orthorhombic RbAuS [#51] | r2SCAN | total spin moment per formula unit: 0.00 μB
tetragonal CsLiBaH4 [#107] | r2SCAN | total spin moment per formula unit: 0.00 μB
tetragonal TaMoSb [#129] | r2SCAN | total spin moment per formula unit: 0.00 μB
rhombohedral DySiO [#166] | r2SCAN+rVV10 (remark: 4f moments left out) | total spin moment per formula unit: 0.00 μB
rhombohedral Mn2O3 [#148] | HSEsol | total spin moment per formula unit: 0.00 μB
rhombohedral ScFeO3 [#161] | r2SCAN+rVV10 (remark: other calculations of this phase find no net moment) | total spin moment per formula unit: 4.80 μB
tetragonal Er2CuGa [#123] | r2SCAN (remark: 4f moments left out) | total spin moment per formula unit: 0.00 μB
CaMnP2O7 [P21/c] | r2SCAN+U | total spin moment per formula unit: 0.00 μB
tetragonal Ba10Sb4O3 [#139] | r2SCAN | total spin moment per formula unit: 0.00 μB
hexagonal LuNbB4 [#191] | r2SCAN | total spin moment per formula unit: 0.00 μB
orthorhombic GaSnO(BO3) [#62] | r2SCAN | total spin moment per formula unit: 0.00 μB
monoclinic Ti6C5 [#12] | r2SCAN | total spin moment per formula unit: 0.00 μB